Crystal, Symmetry, System, Method, Volume [Å³ per atom]
MgAl2Se4, "I-42m, tetragonal", +3% biaxial strain parallel to (001), r2SCAN meta-GGA, 26.0
Nb2TaSiGe5, "C2, monoclinic", -, PET-OMat-S (machine-learned potential), 16.2